DFT results

- Sr7Co16PdO32 in Pm: r²SCAN+U elastic shear modulus 84 GPa, E-modulus 215 GPa